Calculated properties

At the CHGNet 0.3.0 (machine-learned potential) level, SbLaO3 (space group R3m) shows a cell volume (hexagonal axes, 15 atoms) of 322.1 Å³.

According to PBEsol, TiNH (space group F-43m) has a cell volume (12 atoms) of 99.46 Å³ and a volume per atom of 8.288 Å³.

According to r²SCAN, Fe4Pt3Co (space group C2/m) has a cell volume of 214.0 Å³ and a number of formula units Z of 2.

At the r²SCAN level, rock-salt YSe (space group Fm-3m) shows a cell volume (Z = 4) of 190.7 Å³.

At the SevenNet-0 (machine-learned potential) level, Sc10CoNi (space group P-1) shows a cell volume of 259.4 Å³ and a number of atoms in the cell of 12.

At the PET-OMAD-S+D3(BJ) (machine-learned potential) level, Cu3VSe2S2 (space group Cmm2) shows a cell volume (16 atoms) of 298.4 Å³.

At the MACE-MPA-0+D3(BJ) (machine-learned potential) level, MgZnNBr (space group R3m) shows a cell volume (hexagonal axes, 12 atoms) of 172.9 Å³ and a volume per atom of 14.41 Å³.

At the EAM (force field) level, MoCoPt2 (space group P4/mmm) shows a cell volume of 56.80 Å³ and a number of atoms in the cell of 4.